Simulation summary

We ran r²SCAN+rVV10 on VMoS4F [P-1, No. 2] and found that its volume per atom is 18.3 Å^3/atom.